{"compound": "Ca3PBr3", "space_group": "Pm-3m", "system": "on the lattice of Ca3AsBr3", "method": "SCAN", "theoretical band gap [eV]": 2.1}
{"compound": "cubic Sr3Ir4Al4", "space_group": "I-43m, #217", "method": "r2SCAN meta-GGA", "theoretical band gap [eV]": 0.0}
{"compound": "trigonal TlBiMnBr6", "space_group": "P-31c, #163", "method": "r2SCAN+U+rVV10", "theoretical band gap [eV]": 3.2}
{"compound": "MgHg2ZnTe4", "space_group": "R3m", "system": "R3m order with 20% unlike pairs", "method": "HSE06 hybrid DFT", "theoretical band gap [eV]": 0.8}
{"compound": "monoclinic GePo2O6", "space_group": "P21/c, #14", "method": "an optimally tuned hybrid with spin-orbit coupling", "theoretical band gap [eV]": 4.6}
{"compound": "monoclinic LiBTeO5", "space_group": "P21/c, #14", "method": "an optimally tuned hybrid with spin-orbit coupling", "theoretical band gap [eV]": 5.4}
{"compound": "Cu2CdSnTe3S", "space_group": "Cm", "method": "r2SCAN meta-GGA", "theoretical band gap [eV]": 0.2}
{"compound": "trigonal TlSrUCl6", "space_group": "P-31c, #163", "method": "HSE06 hybrid DFT", "theoretical band gap [eV]": 3.1}
{"compound": "monoclinic SnCd5S3Te3", "space_group": "Cm, #8", "method": "DFT-LDA", "theoretical band gap [eV]": 0.0}
{"compound": "hexagonal HfZr3", "space_group": "P63/mmc, #194", "method": "r2SCAN meta-GGA", "theoretical band gap [eV]": 0.0}
{"compound": "hexagonal Ti3Co2Zn3", "space_group": "P-62m, #189", "method": "r2SCAN meta-GGA", "theoretical band gap [eV]": 0.0}
{"compound": "rhombohedral Hg7S5SeTe", "space_group": "R3m, #160", "method": "DFT-LDA", "theoretical band gap [eV]": 0.0}